{"compound": "FeCoPt2", "space_group": "P4/mmm", "method": "PBEsol", "magnetic moment [μB per formula unit]": 5.48}
{"compound": "Mn2CoNiP2", "space_group": "Pmn21", "method": "LDA", "remark": "another spin order may be lower", "magnetic moment [μB per formula unit]": 4.77}